Calculated properties

YCrMoO6 in P-31c was studied in r²SCAN+U, where its electron density of states mass equals 1.3 m_e, its effective density of conduction states at 300 K equals 3.5e+19 per cm³, its distance to the next conduction band of its spin equals 0.17 eV, its distance to the conduction bottom of the other spin equals 0.17 eV, its hole mass equals 5.4 m_e and its hole density of states mass equals 8.5 m_e.
Cd2P3Cl in C2/c was studied in r2SCAN meta-GGA, where its electron density of states mass equals 0.60 m_e, its effective density of conduction states at 300 K equals 1.2e+19 per cm³, its distance to the next conduction band equals 1.07 eV, its hole mass equals 0.59 m_e, its hole density of states mass equals 0.90 m_e and its effective density of valence states at 300 K equals 2.2e+19 per cm³.